Simulation summary

1. tetragonal Ba<sub>2</sub>MgSi<sub>2</sub>O<sub>7</sub>, substitutional K impurity at the Ba site: r2SCAN with HSE06 band edges (remark: further charges may be stable) number of unpaired electrons (q = 0) 1, number of unpaired electrons (q = -1) 0.00
2. Zn<sub>2</sub>GaPN<sub>4</sub> in I-4, substitutional Eu impurity at the Zn site, 2c (0, 0.5, 0.25): r2SCAN with HSE06 band edges number of unpaired electrons (q = +1) 6, number of unpaired electrons (q = 0) 7
3. Mg3SeS2 in Immm, Mg vacancy, site 2a at 0 0 0: r2SCAN with HSE06 band edges (remark: further charges may be stable) number of unpaired electrons (q = +2) 0.00, number of unpaired electrons (q = -1) 1, number of unpaired electrons (q = -2) 0.00
4. Sc<sub>6</sub>TeO<sub>12</sub> in R-3, Sc vacancy: r2SCAN with HSE06 band edges (remark: further charges may be stable) number of unpaired electrons (q = +3) 2, number of unpaired electrons (q = +2) 1, number of unpaired electrons (q = +1) 0.00, number of unpaired electrons (q = 0) 1, number of unpaired electrons (q = -1) 0.00, number of unpaired electrons (q = -3) 0.00
5. Sr<sub>6</sub>ZrO<sub>8</sub> in Fm-3m, interstitial Zr: r2SCAN with HSE06 band edges number of unpaired electrons (q = +4) 0.00, number of unpaired electrons (q = +3) 1, number of unpaired electrons (q = +2) 0.00, number of unpaired electrons (q = 0) 4, number of unpaired electrons (q = -1) 3, number of unpaired electrons (q = -2) 2
6. La<sub>3</sub>CuGeSe<sub>7</sub> in P6<sub>3</sub>, Cu-on-La antisite defect: r2SCAN+rVV10 with HSE06 band edges number of unpaired electrons (q = 0) 0.00, number of unpaired electrons (q = -1) 1, number of unpaired electrons (q = -2) 0.00
7. wurtzite InAs in P6<sub>3</sub>mc, As-on-In antisite defect: r2SCAN+rVV10 with HSE06 band edges (remark: further charges may be stable) number of unpaired electrons (q = +2) 0.00, number of unpaired electrons (q = +1) 1
8. InNbO<sub>4</sub> in C2/m, O vacancy, 4i site at (0.13, 0, 0.99): r2SCAN with HSE06 band edges number of unpaired electrons (q = +2) 0.00, number of unpaired electrons (q = 0) 0.00, number of unpaired electrons (q = -1) 1